{"formula": "V4Fe4Ir5", "sg": "I4/m", "xc": "DFT-r2SCAN", "net magnetic moment μ [μB per atom]": 0.63}
{"formula": "Mg3Ga", "sg": "Pm-3m", "xc": "DFT-r2SCAN", "L* value": 92, "colour parameter a*": 2, "CIELAB b*": 1, "chroma C*": 2}